| formula | space group | method | non-SOC r2SCAN band gap [eV] |
|---|---|---|---|
| GaAlAsP | R3m | r2SCAN meta-GGA | 1.69 |
| cubic Sr7CaTi8O24 | #221 | r2SCAN meta-GGA | 2.27 |
| monoclinic Y2ZnPdO6 | #14 | r2SCAN meta-GGA | 1.82 |
| rhombohedral CaBiO3 | #146 | r2SCAN meta-GGA | 1.18 |
| triclinic C12H36Br8N6O2Pd3 | #2 | r2SCAN meta-GGA | 1.84 |
| rhombohedral BaSnF4 | #166 | r2SCAN meta-GGA | 4.03 |
| PdC10N2H10I2 | C2/m | r2SCAN meta-GGA | 1.92 |
| trigonal Ag6Br5Cl | #156 | r2SCAN meta-GGA | 1.54 |
| triclinic C10H12MnO4P | #2 | r2SCAN meta-GGA | 3.36 |
| cubic NaTl2GaF6 | #225 | r2SCAN meta-GGA | 4.89 |
| hexagonal Na2MnH9 | #189 | r2SCAN meta-GGA | 4.14 |
| triclinic Ba3As2O6 | #2 | r2SCAN meta-GGA | 3.82 |